Computed values

## H$_{2}$Pb$_{2}$O$_{3}$ in P$\bar{3}$m1, #164
rev-vdW-DF2 results
ρ: 7.412 g/cc
average nearest-neighbor distance: 1.666 Å
cell length a: 3.798 Å
c-axis length: 8.326 Å
mean Pb-site bond distance (CN = 6): 2.597 Å
experiment: H2Pb2O3 (phase not stated): density = 7.592 g/cm³